Simulation summary

Calculations on the BaMn4N3(111) surface (P4/mmm) with r2SCAN (remark: perhaps lowered by a distortion) yield a surface energy of 0.52 J/m2.
With r2SCAN, we obtain for the (111) surface of Mo3Mn3B8 (Pmm2) a surface energy of 2.15 J/m2.
Calculations on the ordered Cu2Te2.5S0.5(010) surface (Pmmn) with r2SCAN yield a surface energy of 0.23 J/m2.
With r2SCAN, we obtain for the Ge4SbPTe4(0001) surface (R3m) (remark: may be polar) a surface energy of 0.13 J/m2.
Calculations on the hafnium triselenide(001) surface (P2_1/m) with r2SCAN+rVV10 yield a surface energy of 0.17 J/m2.
With r2SCAN+rVV10, we obtain for the (10-10) surface of MgNi (P63/mmc) (12.9 Å film) (remark: doubtful: it includes the strain energy of another functional's geometry) a surface energy of 1.71 J/m2.
With r2SCAN, we obtain for the Y3IrGa3(20-1) surface (C2/m) (terminated by Y over Y and Ga) a surface energy of 0.95 J/m2.
Calculations on the RhPd2In6(11-20) surface (P-3m1) (4.5 Å thin film) with r2SCAN yield a surface energy of 0.93 J/m2.